Computed values

Sr3Ti2O6 (Immm) | r2SCAN+U | energy above hull: 64 meV/atom | states at Fermi level: 0.12 per eV per atom | unenhanced Sommerfeld coefficient: 3.1 mJ/(mol K²) | density: 4.86 g/cm³